Compound, Space group, Functional, Result
Hf2ZrNbO8, Pmm2, DFT (PBEsol), cell volume V 128.9 Å³; number of formula units Z 1; volume per atom 10.74 Å³
cubic Fe2CoSn, F-43m, HSE06 hybrid DFT, volume of the unit cell 230.8 Å³; number of formula units Z 4; volume per atom 14.42 Å³
hexagonal Cs2K2AuBi, P-6m2, r2SCAN+rVV10, volume of the unit cell 245.3 Å³; number of formula units Z 1
orthorhombic Ru6Co6CuNi3, Fmm2, SevenNet-l3i5 (machine-learned potential), conventional cell volume (Z = 4) 770.8 Å³
orthorhombic GaAl4P2As3, Imm2, r2SCAN meta-GGA, volume of the conventional unit cell 436.9 Å³; number of formula units Z 2; volume per atom 21.84 Å³
CaIrZn11, C2/m, r2SCAN meta-GGA, volume of the conventional unit cell 400.4 Å³; number of atoms in the cell 26
Sr3Tl6As4P2, P-1, DFT (PBEsol), conventional cell volume (15 atoms) 429.2 Å³; volume per atom 28.61 Å³
orthorhombic AgInTeSe, I212121, r2SCAN+rVV10, volume of the unit cell (16 atoms) 487.8 Å³
trigonal TlGaS2 (thallium gallium disulfide), P3m1, r2SCAN+D4, unit cell volume 194.4 Å³; number of atoms in the cell 8; volume per atom 24.31 Å³
orthorhombic PrPt, Pnma, r2SCAN meta-GGA, unit cell volume (8 atoms) 197.0 Å³
triclinic BaAgF6, P-1, r2SCAN meta-GGA, conventional cell volume 115.4 Å³; number of atoms in the cell 8
monoclinic Al5P4Sb, Cm, HSE06 hybrid DFT, cell volume V 440.5 Å³; number of formula units Z 2; volume per atom 22.02 Å³
trigonal Cd2OS, P3m1, DFT (PBEsol), cell volume (Z = 1) 80.15 Å³
trigonal PbSi2C3, P3m1, DFT (PBE), cell volume 78.73 Å³; number of formula units Z 1
MgNiF6, R-3, r2SCAN meta-GGA, "cell volume (hexagonal axes, 24 atoms) 263.3 Å³"
L12 NbZn3, -, r2SCAN meta-GGA, volume of the conventional unit cell (Z = 1) 59.70 Å³
cubic Mo6ZnSi, Pm-3, r2SCAN meta-GGA, unit-cell volume 117.9 Å³; number of formula units Z 1; volume per atom 14.74 Å³
monoclinic Ac2FeRhO6, P21/c, r2SCAN+U, cell volume V (Z = 2) 256.6 Å³
monoclinic SrSnSe2, Cm, WC, unit cell volume (8 atoms) 227.0 Å³; volume per atom 28.37 Å³
MoVP, P-62m, DFT (PBEsol), conventional cell volume (9 atoms) 116.4 Å³
C8H5ClN4, P-1, vdW-DF3-opt2, volume of the conventional unit cell (Z = 2) 386.5 Å³
monoclinic Sn5CdTe5Se, Cm, PET-MAD-S 1.6 (machine-learned potential), unit cell volume 759.2 Å³; number of atoms in the cell 24
orthorhombic TlAlSi2As4, Ima2, r2SCAN+rVV10, volume of the conventional unit cell 881.0 Å³; number of atoms in the cell 32
RaAuSF, P4/nmm, HSE12s, unit cell volume (8 atoms) 177.2 Å³